Computed values

Within DFT-r2SCAN, FePt (Pmma) is found to have an interband ε2 (3 eV) of 16 and an interband ε2 (5 eV) of 7.3.
Within DFT-r2SCAN, NaLi2ZnF6 (C2/c) is found to have a field gradient Vzz (Na) of 0.89 ×10²¹ V/m², a field gradient's asymmetry (Na) of 0.15, a quadrupole coupling size (Na) of 2.24 MHz, a highest NQR line (Na) of 1.13 MHz, a field gradient Vzz (Li) of 0.096 ×10²¹ V/m² and a field gradient's asymmetry (Li) of 0.28.